ordered GaP0.5As0.5 [P21/m] by GAM => cell volume V (8 atoms) 185.2 Å³, volume per atom 23.16 Å³
Sn3RhNb12 [Pmmm] by r²SCAN => unit-cell volume 291.8 Å³, number of atoms in the cell 16
idealized high-cristobalite gallium orthophosphate by TM => conventional cell volume (Z = 4) 453.7 Å³, volume per atom 18.90 Å³
Ag2Rb2F5 [P4/mmm] by r²SCAN => unit cell volume 161.8 Å³, number of atoms in the cell 9
potassium astatide [Fm-3m] by PET-MAD-S 1.6 (machine-learned potential) => unit cell volume 400.1 Å³, number of formula units Z 4
boron antimonide [F-43m] by HSE06 => unit cell volume (8 atoms) 142.7 Å³
AgCa2Sr [Cmcm] by r²SCAN => unit cell volume 591.7 Å³, number of atoms in the cell 16
HgAuTa4C2 [P-6m2] by LAK => unit cell volume (Z = 1) 125.0 Å³, volume per atom 15.62 Å³
InGa3P3As [R3m] by LDA => volume of the unit cell (hexagonal axes) 521.6 Å³, number of formula units Z 3
Sn3Co2Fe [Pmma] by r²SCAN => unit-cell volume (Z = 2) 210.2 Å³
Li3P2 [I4/mmm] by r²SCAN => unit cell volume 157.2 Å³, number of atoms in the cell 10
PtPd2K2Te4 [C2/m] by PBEsol => volume of the conventional unit cell (18 atoms) 529.1 Å³, volume per atom 29.40 Å³
InK5O2S [P4/mmm] by SevenNet-l3i5 (machine-learned potential) => unit cell volume (9 atoms) 264.1 Å³
Tl3ScC3 [P63/mmc] by PET-OMat-S (machine-learned potential) => volume of the unit cell 244.0 Å³, number of formula units Z 2, volume per atom 17.43 Å³
ordered HgSe0.5S0.5 [Cmmm] by r²SCAN => volume of the unit cell 466.9 Å³, number of atoms in the cell 16
AlKSeS [C2] by PET-OMat-S (machine-learned potential) => unit-cell volume (Z = 4) 476.3 Å³